First-principles data

Pd₅Fe₄ (space group I4/mmm, no. 139), (110) surface, 11.3 Å film by MEAM (force field) => surface formation energy 2.16 J m⁻²
Cr₂Zr₂Si₂C (space group C2/m, no. 12) by r²SCAN => average net Bader charge per Zr atom 1.65 e, average net Bader charge per Cr atom 0.49 e, average net Bader charge per Si atom -1.24 e, average net Bader charge per C atom -1.80 e
Mg₄Rb₂KCsAs₄ (space group I4mm, no. 107) by vdW-DF2 => computed lowest direct bandgap 0.763 eV
Mg₄Sc (space group I4/mmm, no. 139) by r²SCAN => Bader volume averaged over Sc sites 19.5 Å^3, Bader volume averaged over Mg sites 23.7 Å^3
Cu₁₀Ag₄PtNi (space group Pm, no. 6), +1.5% uniaxial strain along [001] by SevenNet-l3i5 (machine-learned potential) => volume 13.8 Å³/atom
InMgCsBr₂Cl₄ (space group C2, no. 5) by HSE06+BSE => E_b (lowest direct exciton) 1.572 eV, energy of the first bright exciton 3.365 eV, RI at 589 nm (incl. excitons) 1.857
Nb₂NaPS₁₀ (space group C2/c, no. 15) by r²SCAN+rVV10 => m_e* 11.00 m_0
GaCu₂Ba (space group R3̄m, no. 166) by r²SCAN => minimum eigenvalue of the electron-phonon resistivity tensor ρ_e-ph at 300 K 15.57 μΩ cm
monoclinic copper germanium sulfide, at 300 K by r²SCAN => intragrain lattice thermal conductivity along a for a grain size of 100 nm 2.7 W/mK, intragrain lattice thermal conductivity along b for a grain size of 100 nm 2.6 W/mK, intragranular κ_lat along the c axis (grain size 100 nm) 2.8 W/mK
CdHgO₂ (space group C2/m, no. 12), (311̄) surface, outermost layer O, subsurface HgCd by r²SCAN => scalar surface stress ½ Tr f (positive if tensile) 0.2 N/m
amorphous Si4O5N2, Pt on Si's site by HSE06 (remark: this method missed its lab check in oxides; a learned potential made the glass; HSE06 spreads holes too much in silica) => spread (1σ) across sites of the vertical defect level above E_v for charge 0 to -1 0.46 eV, spread (1σ) across sites of the vertical defect level above E_v for charge -1 to -2 0.76 eV, spread (1σ) across sites of the vertical defect level above E_v for charge -2 to -1 0.51 eV
MgNd (space group Pm3̄m, no. 221) by r²SCAN => modulus of rigidity (G) 23.4 GPa, Young's modulus E 58.4 GPa, Poisson's coefficient ν 0.25, ρ 4.74 g/cc, K 38.7 GPa, universal anisotropy index A^U 2.5
W₂ScCuO₈ (space group P1̄, no. 2) by r²SCAN => average self-force constant of Cu 160 N/m, average self-force constant of Sc 175 N/m, average self-force constant of W 754 N/m, average self-force constant of O 258 N/m
MgIn2S4 (space group I-42m) by GGA-PBEsol => frequency of the lowest Γ-point optical mode (negative values denote imaginary frequencies) 74.88 cm^-1, average electronic part of the relative permittivity 5.633, isotropically averaged refractive index n(λ → ∞) 2.373, signed birefringence (n_ε − n_ω) -0.082
V₃InO₈ (space group P1, no. 1) by r²SCAN+U => indium 5s occupation number per atom 0.5, indium 5s band centre (filled states only, valence band top at zero) -6.97 eV, indium 5p occupation number per atom 0.6, indium 5p band centre (filled states only, valence band top at zero) -5.37 eV, vanadium 3d occupation number per atom 2.9, vanadium 3d band centre (filled states only, valence band top at zero) -4.14 eV
Fe₂MnV₄ (space group C2/m, no. 12) by r²SCAN => bulk modulus K 125 GPa